First-principles data

Cu2 Fe1 Pd8 [C2/m] / DFT-r2SCAN / unit cell volume 312.0 Å³ / number of formula units Z 2
RuCu3Ni5 [I-4m2] / DFT-r2SCAN / unit cell volume 243.2 Å³ / number of atoms in the cell 18
SrSc2(SeO3)4 [P-1] / DFT-r2SCAN / volume of the unit cell (19 atoms) 288.4 Å³ / volume per atom 15.18 Å³
B2 Mn2 Si1 [Cmmm] / SCAN+rVV10 (remark: doubtful: the cell isn't fully relaxed) / unit cell volume (10 atoms) 82.69 Å³